{"formula": "MgSc2HfO6", "sg": "R-3", "xc": "r2SCAN meta-GGA", "Debye temperature from elastic constants [K]": 550.0}
{"formula": "RuRhGa2", "sg": "P4/mmm", "xc": "BEEF-vdW", "Debye temperature from elastic constants [K]": 401.7}
{"formula": "U2SbN2", "sg": "P-3m1", "xc": "DFT (PBEsol)", "Debye temperature from elastic constants [K]": 316.5}
{"formula": "4H-Si", "xc": "optB88-vdW", "Debye temperature from elastic constants [K]": 646.0, "experiment": "Si (diamond, Fd-3m): Debye temperature = 640 K (300 K)"}
{"formula": "ordered Cs0.5Rb0.5MgSb0.75As0.25", "sg": "I4mm", "case": "in the unit cell of Cs2K2Mg4Sb3As", "xc": "HSE06 hybrid DFT", "Debye temperature from elastic constants [K]": 187.4}
{"formula": "Hf2Sn", "sg": "Cmmm", "xc": "HSEsol", "Debye temperature from elastic constants [K]": 262.0}
{"formula": "BeMg3S2Se2", "sg": "R3m", "xc": "DFT (PBEsol)", "Debye temperature from elastic constants [K]": 308.3}
{"formula": "ordered Mg0.2Cd0.4Hg0.4O", "sg": "P1", "xc": "DFT (PBEsol)", "Debye temperature from elastic constants [K]": 177.3}